{"formula": "Sc2MgRh2", "sg": "P4/mbm", "xc": "r2SCAN", "Mg quadrupolar coupling constant CQ (absolute value) [MHz]": 11.2, "highest-frequency Mg NQR line [MHz]": 3.35, "electric field gradient (EFG) Vzz at rhodium nuclei [×10²¹ V/m²]": 4.93, "quadrupole asymmetry parameter for rhodium": 0.11}
{"formula": "Ta4GaGe", "sg": "P4/mcc", "xc": "r2SCAN", "Ga quadrupolar coupling constant CQ (absolute value) [MHz]": 30.3, "highest-frequency Ga NQR line [MHz]": 15.1, "electric field gradient (EFG) Vzz at germanium nuclei [×10²¹ V/m²]": 12.2, "quadrupole asymmetry parameter for germanium": 0.00, "Ge quadrupolar coupling constant CQ (absolute value) [MHz]": 57.9, "highest-frequency Ge NQR line [MHz]": 9.66}
{"formula": "CsTiBr4", "sg": "C2/c", "xc": "r2SCAN+U+rVV10", "Ti quadrupolar coupling constant CQ (absolute value) [MHz]": 18.8, "highest-frequency Ti NQR line [MHz]": 4.01}
{"formula": "Ca2Pd5Cu2Ge", "sg": "P4/mbm", "xc": "r2SCAN", "Cu quadrupolar coupling constant CQ (absolute value) [MHz]": 29.3, "highest-frequency Cu NQR line [MHz]": 15.6}
{"formula": "La2Au3Ga4Ge", "sg": "P-4m2", "xc": "r2SCAN", "Ge quadrupolar coupling constant CQ (absolute value) [MHz]": 62.9, "highest-frequency Ge NQR line [MHz]": 10.5}
{"formula": "Li2MnAlO4", "sg": "P2_1/c", "xc": "r2SCAN+U", "Al quadrupolar coupling constant CQ (absolute value) [MHz]": 6.31, "highest-frequency Al NQR line [MHz]": 1.78}
{"formula": "IrSbS", "sg": "Pca21", "xc": "r2SCAN", "S quadrupolar coupling constant CQ (absolute value) [MHz]": 3.92, "highest-frequency S NQR line [MHz]": 2.02}
{"formula": "La3NiBi", "sg": "Pnma", "xc": "r2SCAN+rVV10", "Bi quadrupolar coupling constant CQ (absolute value) [MHz]": 91.6, "highest-frequency Bi NQR line [MHz]": 14.5}
{"formula": "VNiRhGa", "sg": "I-4m2", "xc": "r2SCAN", "Ga quadrupolar coupling constant CQ (absolute value) [MHz]": 10.3, "highest-frequency Ga NQR line [MHz]": 5.13}
{"formula": "Sr2CaMg", "sg": "P4mm", "xc": "r2SCAN", "Mg quadrupolar coupling constant CQ (absolute value) [MHz]": 0.642, "highest-frequency Mg NQR line [MHz]": 0.193}
{"formula": "La3Zn3SbSi2O14", "sg": "P321", "xc": "r2SCAN", "Zn quadrupolar coupling constant CQ (absolute value) [MHz]": 21.0, "highest-frequency Zn NQR line [MHz]": 6.26, "electric field gradient (EFG) Vzz at antimony nuclei [×10²¹ V/m²]": -0.29, "quadrupole asymmetry parameter for antimony": 0.00, "Sb quadrupolar coupling constant CQ (absolute value) [MHz]": 3.83, "highest-frequency Sb NQR line [MHz]": 1.15}
{"formula": "BaIn2Bi2", "sg": "P6_3/mmc", "xc": "r2SCAN+rVV10", "In quadrupolar coupling constant CQ (absolute value) [MHz]": 175, "highest-frequency In NQR line [MHz]": 29.2, "electric field gradient (EFG) Vzz at bismuth nuclei [×10²¹ V/m²]": -28.4, "quadrupole asymmetry parameter for bismuth": 0.00, "Bi quadrupolar coupling constant CQ (absolute value) [MHz]": 290, "highest-frequency Bi NQR line [MHz]": 48.3}
{"formula": "CaAu5Al", "sg": "I-4m2", "xc": "r2SCAN", "Al quadrupolar coupling constant CQ (absolute value) [MHz]": 4.40, "highest-frequency Al NQR line [MHz]": 1.32}
{"formula": "TaNbCrMn", "sg": "P4mm", "xc": "r2SCAN", "Nb quadrupolar coupling constant CQ (absolute value) [MHz]": 2.47, "highest-frequency Nb NQR line [MHz]": 0.411, "electric field gradient (EFG) Vzz at chromium nuclei [×10²¹ V/m²]": 1.17, "quadrupole asymmetry parameter for chromium": 0.00, "Cr quadrupolar coupling constant CQ (absolute value) [MHz]": 4.24, "highest-frequency Cr NQR line [MHz]": 2.12}
{"formula": "C13H11BrN2O", "sg": "P-1", "xc": "r2SCAN+rVV10", "Br quadrupolar coupling constant CQ (absolute value) [MHz]": 555, "highest-frequency Br NQR line [MHz]": 278}
{"formula": "SrNbSbO6", "sg": "P-31c", "xc": "r2SCAN", "Nb quadrupolar coupling constant CQ (absolute value) [MHz]": 31.8, "highest-frequency Nb NQR line [MHz]": 5.30, "electric field gradient (EFG) Vzz at antimony nuclei [×10²¹ V/m²]": 0.94, "quadrupole asymmetry parameter for antimony": 0.00, "Sb quadrupolar coupling constant CQ (absolute value) [MHz]": 12.3, "highest-frequency Sb NQR line [MHz]": 3.70}